Computed values

HfVTe4 (P2/m) by DFT (LDA) → total spin moment 1.20 μB/formula unit